First-principles data

r2SCAN run on Zr2Ta2Rh (space group #139) finished: ⟨q_Bader⟩(Zr) = 1.22 e, ⟨q_Bader⟩(Ta) = -0.40 e, ⟨q_Bader⟩(Rh) = -1.63 e
r2SCAN+U+rVV10 run on Rb2WBr2Cl4 (space group I4/mmm) finished: ⟨q_Bader⟩(Rb) = 0.87 e, ⟨q_Bader⟩(W) = 2.04 e, ⟨q_Bader⟩(Br) = -0.61 e, ⟨q_Bader⟩(Cl) = -0.64 e
r2SCAN run on Sc4ZnGa (space group #11) finished: ⟨q_Bader⟩(Sc) = 1.26 e, ⟨q_Bader⟩(Zn) = -2.53 e, ⟨q_Bader⟩(Ga) = -2.52 e
r2SCAN+U+rVV10 run on K2NaCu2Br6 (space group #12) finished: ⟨q_Bader⟩(K) = 0.87 e, ⟨q_Bader⟩(Na) = 0.87 e, ⟨q_Bader⟩(Cu) = 0.59 e, ⟨q_Bader⟩(Br) = -0.63 e
r2SCAN+rVV10 run on C8H12CdN6O4S2 (space group P21/c) finished: ⟨q_Bader⟩(Cd) = 1.29 e, ⟨q_Bader⟩(C) = 0.65 e, ⟨q_Bader⟩(O) = -1.26 e, ⟨q_Bader⟩(N) = -1.35 e, ⟨q_Bader⟩(H) = 0.58 e, ⟨q_Bader⟩(S) = -0.21 e
r2SCAN run on NaAg2RhF6 (space group R-3) finished: ⟨q_Bader⟩(Na) = 0.91 e, ⟨q_Bader⟩(Ag) = 0.80 e, ⟨q_Bader⟩(Rh) = 1.66 e, ⟨q_Bader⟩(F) = -0.69 e
r2SCAN+rVV10 run on EuPSe3 (space group P21/c) finished: ⟨q_Bader⟩(Eu) = 1.50 e, ⟨q_Bader⟩(P) = 0.40 e, ⟨q_Bader⟩(Se) = -0.63 e
r2SCAN+rVV10 run on Y5BiSe4 (space group C2/m) finished: ⟨q_Bader⟩(Y) = 1.68 e, ⟨q_Bader⟩(Bi) = -1.74 e, ⟨q_Bader⟩(Se) = -1.67 e
r2SCAN run on LaPdSbO6 (space group #163) finished: ⟨q_Bader⟩(La) = 2.31 e, ⟨q_Bader⟩(Pd) = 1.53 e, ⟨q_Bader⟩(Sb) = 3.03 e, ⟨q_Bader⟩(O) = -1.14 e
r2SCAN run on Zr5FeSb2 (space group #140) finished: ⟨q_Bader⟩(Zr) = 1.01 e, ⟨q_Bader⟩(Fe) = -1.59 e, ⟨q_Bader⟩(Sb) = -1.73 e
r2SCAN run on PtAu2Sn2Bi2 (space group #12) finished: ⟨q_Bader⟩(Pt) = -1.05 e, ⟨q_Bader⟩(Au) = -0.63 e, ⟨q_Bader⟩(Sn) = 0.77 e, ⟨q_Bader⟩(Bi) = 0.39 e
r2SCAN+rVV10 run on C15H12N2O6 (space group #2) finished: ⟨q_Bader⟩(C) = 0.37 e, ⟨q_Bader⟩(H) = 0.09 e, ⟨q_Bader⟩(O) = -0.96 e, ⟨q_Bader⟩(N) = -0.45 e
r2SCAN+U+rVV10 run on Rb2CaMnBr6 (space group #148) finished: ⟨q_Bader⟩(Rb) = 0.87 e, ⟨q_Bader⟩(Ca) = 1.55 e, ⟨q_Bader⟩(Mn) = 1.38 e, ⟨q_Bader⟩(Br) = -0.78 e
r2SCAN run on Ca2AgGa4Al3 (space group #115) finished: ⟨q_Bader⟩(Ca) = 1.39 e, ⟨q_Bader⟩(Ag) = -0.64 e, ⟨q_Bader⟩(Ga) = -1.31 e, ⟨q_Bader⟩(Al) = 1.03 e
r2SCAN+U run on V2O3F (space group #74) finished: ⟨q_Bader⟩(V) = 2.12 e, ⟨q_Bader⟩(O) = -1.16 e, ⟨q_Bader⟩(F) = -0.77 e
r2SCAN run on MgHf5Rh6 (space group #71) finished: ⟨q_Bader⟩(Mg) = 1.58 e, ⟨q_Bader⟩(Hf) = 1.65 e, ⟨q_Bader⟩(Rh) = -1.64 e